First-principles data

crystal & space group & method & CIE L* & CIELAB red-green coordinate a* & yellowness (b*) & C*$_{ab}$ \\
\hline
Y$_{3}$Mg$_{2}$Zn & P4/mmm, no. 123 & DFT (r2SCAN) & 78 & 0.00 & 3 & 3 \\
YPd$_{2}$Sn$_{2}$ & P4/nmm, no. 129 & DFT (r2SCAN) & 75 & 3 & 7 & 8 \\